amorphous Si66La34 oxynitride with 26% N | r²SCAN+rVV10 (remark: a learned potential made the glass) | vibrational entropy at room temperature: 2.04 k_B per atom | zero-point energy per atom: 89.0 meV/atom
tetragonal Sc4HfRu in P4/mmm | DFT-r2SCAN | energy above the convex hull: 79 meV/atom | cohesive energy (E_coh): 5.00 eV atom⁻¹ | DOS at the Fermi level: 0.91 per eV per atom | Sommerfeld constant without mass enhancement: 12.84 mJ/(mol K²) | theoretical density: 5.80 g/cm³ | formation energy E_f calculated with spin–orbit coupling (SOC): -0.211 eV atom⁻¹
orthorhombic SmRuGe in Pnma | DFT-r2SCAN | energy above the convex hull: 57 meV/atom | DOS at the Fermi level: 0.66 per eV per atom | Sommerfeld constant without mass enhancement: 4.68 mJ/(mol K²) | theoretical density: 9.32 g/cm³
RuCo2GeSi2 in Amm2, +2% uniaxial strain along [001], other dimensions held | PBEsol+DMFT | Sommerfeld coefficient: 19.086 mJ/(mol K²)
PrAuSn in P63/mmc | DFT-r2SCAN (remark: 4f levels left out) | energy above the convex hull: 53 meV/atom | DOS at the Fermi level: 0.35 per eV per atom | Sommerfeld constant without mass enhancement: 2.46 mJ/(mol K²) | theoretical density: 9.71 g/cm³ | formation energy E_f calculated with spin–orbit coupling (SOC): -0.878 eV atom⁻¹
trigonal Mo3Fe8Ru in P3m1 | DFT-r2SCAN | energy above the convex hull: 155 meV/atom | cohesive energy (E_coh): 4.89 eV atom⁻¹ | DOS at the Fermi level: 0.98 per eV per atom | Sommerfeld constant without mass enhancement: 27.6 mJ/(mol K²) | theoretical density: 8.97 g/cm³
Zn3(AsO4)2·8H2O in C2/m | r²SCAN+rVV10 | entropy of lattice vibrations at 50 K: 30 J/(mol K) | entropy of lattice vibrations at 100 K: 118 J/(mol K) | entropy of lattice vibrations at 200 K: 314 J/(mol K) | entropy of lattice vibrations at 298 K: 488 J/(mol K) | entropy of lattice vibrations at 600 K: 895 J/(mol K) | entropy of lattice vibrations at 1000 K: 1258 J/(mol K)
monoclinic Fe(NH3)2C2O4 in C2/c | r²SCAN+U+rVV10 | heat capacity Cv at 50 K: 38 J/(mol K) | heat capacity Cv at 100 K: 87 J/(mol K) | heat capacity Cv at 200 K: 148 J/(mol K) | heat capacity Cv at 298 K: 186 J/(mol K) | heat capacity Cv at 600 K: 253 J/(mol K) | heat capacity Cv at 1000 K: 298 J/(mol K)
Mn8Si in I4/mmm | PBEsol+DMFT | Sommerfeld coefficient: 50.787 mJ/(mol K²)
orthorhombic SrAl2Se2S2 in Cccm | r²SCAN+rVV10 | heat capacity Cv at 50 K: 46.2 J/(mol K) | heat capacity Cv at 100 K: 93.1 J/(mol K) | heat capacity Cv at 200 K: 138.6 J/(mol K) | heat capacity Cv at 298 K: 155.4 J/(mol K) | heat capacity Cv at 600 K: 169.4 J/(mol K) | heat capacity Cv at 1000 K: 172.9 J/(mol K)
monoclinic Sr4YTi5O15 in C2/m | r²SCAN+U | energy above the convex hull: 39 meV/atom | DOS at the Fermi level: 0.15 per eV per atom | Sommerfeld constant without mass enhancement: 9.0 mJ/(mol K²) | theoretical density: 5.14 g/cm³
monoclinic LiYW2O8 in P2/c | DFT-r2SCAN | entropy of lattice vibrations at 50 K: 20 J/(mol K) | entropy of lattice vibrations at 100 K: 65 J/(mol K) | entropy of lattice vibrations at 200 K: 157 J/(mol K) | entropy of lattice vibrations at 298 K: 236 J/(mol K) | entropy of lattice vibrations at 600 K: 412 J/(mol K) | entropy of lattice vibrations at 1000 K: 556 J/(mol K)
rhombohedral Co3Ag2Cu2 in R3m, (11-20) facet, thickness t = 3.9 Å | PBEsol+DMFT | Sommerfeld coefficient: 223.44 mJ/(mol K²)
hexagonal Ni4PtSn in P6/mmm | DFT-r2SCAN | energy above the convex hull: 131 meV/atom | cohesive energy (E_coh): 4.66 eV atom⁻¹ | DOS at the Fermi level: 1.14 per eV per atom | Sommerfeld constant without mass enhancement: 16.14 mJ/(mol K²) | theoretical density: 11.77 g/cm³ | formation energy E_f calculated with spin–orbit coupling (SOC): -0.065 eV atom⁻¹
hexagonal TaZrB4 in P6/mmm | DFT-PBEsol | lowest ω_opt(Γ) (< 0 if imaginary): 176.1 1/cm | average linear thermal expansion coefficient at room temperature: 5.041 10⁻⁶/K | linear thermal expansion coefficient perpendicular to the c axis at room temperature: 3.711 10⁻⁶/K | c-axis coefficient of thermal expansion (CTE) at room temperature: 7.701 10⁻⁶/K | Grüneisen coefficient at a temperature of 300 K: 1.511 | constant-pressure heat capacity (Cp) at room temperature: 98.16 J/(mol K)
ThNI in P4/nmm | r²SCAN+rVV10 | heat capacity Cv at 50 K: 27.9 J/(mol K) | heat capacity Cv at 100 K: 43.8 J/(mol K) | heat capacity Cv at 200 K: 57.9 J/(mol K) | heat capacity Cv at 298 K: 65.1 J/(mol K) | heat capacity Cv at 600 K: 72.0 J/(mol K) | heat capacity Cv at 1000 K: 73.8 J/(mol K)